Calculated properties

Sc2Pt2Au [P4/mbm, No. 127] was studied in DFT-r2SCAN, where its volume-specific absorption cross-section σ_abs/V of a small sphere in H₂O (400–700 nm) equals 18 μm²/μm³ and its volume-specific absorption cross-section σ_abs/V of a small sphere in H₂O (700–1350 nm) equals 5.9 μm²/μm³. Within DFT-r2SCAN, B2 ScCu is found to have a volume-specific absorption cross-section σ_abs/V of a small sphere in H₂O (400–700 nm) of 27 μm²/μm³ and a volume-specific absorption cross-section σ_abs/V of a small sphere in H₂O (700–1350 nm) of 9.1 μm²/μm³. Within DFT-r2SCAN, La3Cu4Sn2Ge2 [Immm] is found to have a volume-specific absorption cross-section σ_abs/V of a small sphere in H₂O (400–700 nm) of 12 μm²/μm³ and a volume-specific absorption cross-section σ_abs/V of a small sphere in H₂O (700–1350 nm) of 4.4 μm²/μm³. Within DFT-r2SCAN, SrCu5P3 [Cmcm] is found to have a volume-specific absorption cross-section σ_abs/V of a small sphere in H₂O (400–700 nm) of 13 μm²/μm³ and a volume-specific absorption cross-section σ_abs/V of a small sphere in H₂O (700–1350 nm) of 11 μm²/μm³. Within DFT-r2SCAN, Ba2Pd2Pt [Immm, No. 71] is found to have a volume-specific absorption cross-section σ_abs/V of a small sphere in H₂O (400–700 nm) of 14 μm²/μm³ and a volume-specific absorption cross-section σ_abs/V of a small sphere in H₂O (700–1350 nm) of 5.6 μm²/μm³. La2Ir2Au [Immm] was studied in DFT-r2SCAN, where its volume-specific absorption cross-section σ_abs/V of a small sphere in H₂O (400–700 nm) equals 11 μm²/μm³ and its volume-specific absorption cross-section σ_abs/V of a small sphere in H₂O (700–1350 nm) equals 5.8 μm²/μm³. Within DFT-r2SCAN, MgZr3Ni8 [R3m, No. 160] is found to have a volume-specific absorption cross-section σ_abs/V of a small sphere in H₂O (400–700 nm) of 14 μm²/μm³ and a volume-specific absorption cross-section σ_abs/V of a small sphere in H₂O (700–1350 nm) of 3.3 μm²/μm³. Within DFT-r2SCAN, CaAg3 [R-3m, No. 166] is found to have a volume-specific absorption cross-section σ_abs/V of a small sphere in H₂O (400–700 nm) of 57 μm²/μm³ and a volume-specific absorption cross-section σ_abs/V of a small sphere in H₂O (700–1350 nm) of 1.9 μm²/μm³.